{"compound": "SrBi2O4", "space_group": "R-3m", "system": "electrons", "method": "HSE06 with spin–orbit coupling", "peak thermoelectric power factor per relaxation time at 300 K [×10¹⁰ W/(m K² s)]": 19, "peak thermoelectric power factor per relaxation time at 600 K [×10¹⁰ W/(m K² s)]": 36, "peak thermoelectric power factor per relaxation time at 900 K [×10¹⁰ W/(m K² s)]": 46}
{"compound": "Zn0.25Fe0.75Cr2O4", "space_group": "Fd-3m", "system": "random alloy", "method": "r²SCAN+U", "average zinc–oxygen nearest-neighbour (NN) separation [angstrom]": 1.98, "average iron–oxygen nearest-neighbour (NN) separation [angstrom]": 2.00}
{"compound": "NaGaO2", "space_group": "Pna2_1", "system": "Cl_O defect, site at 0.11 0.16 0.44, multiplicity 4, Wyckoff letter a", "method": "r²SCAN with HSE06 band edges", "(0/+) CTL above the VBM [eV]": 4.53, "(0/+) CTL below the CBM [eV]": 0.13}
{"compound": "VRhGa2", "space_group": "Fm-3m", "method": "r2SCAN", "magnetic moment per atom [μB/atom]": 0.67}